{"compound": "interface between amorphous La₀.₉Hf₀.₁O₁.₅₅ and 4H-SiC", "method": "DFT-r2SCAN", "remark": "a learned potential made the glass", "density of the dielectric [g/cm^3]": 6.41, "optical dielectric constant of the insulator": 4.19}
{"compound": "interface between amorphous B₀.₈Si₀.₂O₁.₆ and MoS₂ monolayer", "method": "DFT-r2SCAN", "remark": "a learned potential made the glass; this method failed its lab check", "density of the dielectric [g/cm^3]": 1.681, "optical dielectric constant of the insulator": 1.969}